DFT results

Crystal  Space group  Method  Result
Sr3ZrAl2O9  P-3m1  PBEsol  cell volume (15 atoms) 178.0 Å³
In4GeTe5  I4/m  r²SCAN+rVV10  cell volume (20 atoms) 578.6 Å³
K2NaCrF6  Fm-3m  PET-OMat-S (machine-learned potential)  cell volume (Z = 4) 599.8 Å³; volume per atom 14.99 Å³
LiFeP  P4/nmm  PET-MAD-S 1.6 (machine-learned potential)  cell volume (6 atoms) 78.94 Å³; volume per atom 13.16 Å³
Zr2Pb4C3Ge3  P3m1  PBE  cell volume (12 atoms) 276.8 Å³
KYb3Si5  Cmcm  r²SCAN+rVV10  cell volume (Z = 4) 797.4 Å³
CoPtAgCu  Pmm2  EAM (force field)  cell volume (4 atoms) 53.95 Å³
Ag8In2SnPbSb4  Cmmm  LDA  cell volume (Z = 2) 696.3 Å³
Hf2N  P4_2/mnm  r2SCAN  cell volume (6 atoms) 91.98 Å³
Sc6Co2Sn  Immm  PBE  cell volume 732.2 Å³; number of formula units Z 4
FeCH3PO3·H2O  Pc  r²SCAN+rVV10  cell volume 231.4 Å³; number of atoms in the cell 24
SnWO5  I4mm  PBEsol  cell volume (14 atoms) 261.6 Å³
OsSn  P2_13  PBEsol  cell volume 137.3 Å³; number of atoms in the cell 8
cubic perovskite KMgF3  Pm-3m  RPBE  cell volume (5 atoms) 71.20 Å³; volume per atom 14.24 Å³
Mo2SiP  P4mm  r2SCAN  cell volume 55.21 Å³; number of formula units Z 1
La3GaC  C2/m  r2SCAN  cell volume 530.7 Å³; number of atoms in the cell 20
Y2CS  P63/mmc  SevenNet-0 (machine-learned potential)  cell volume (8 atoms) 153.8 Å³
In2TeSe  R3m  r²SCAN+D4  cell volume (hexagonal axes) 395.3 Å³; number of formula units Z 3
WMoS4  Pm  PBE+D3(BJ)  cell volume 211.4 Å³; number of formula units Z 2
ordered SnCdSe1.5Te0.5  C2/m  SOGGA  cell volume (16 atoms) 400.5 Å³
GaMnRh2  P4/mmm  PBEsol  cell volume (Z = 1) 53.34 Å³; volume per atom 13.33 Å³
CuV2O6  C2/c  r²SCAN+U  cell volume 402.5 Å³; number of formula units Z 4
Ba8BiSb3I4  R-3m  r²SCAN+rVV10  cell volume (hexagonal axes, 48 atoms) 2180 Å³
half-Heusler TiNiSb  -  PBEsol  cell volume 202.4 Å³; number of atoms in the cell 12; volume per atom 16.87 Å³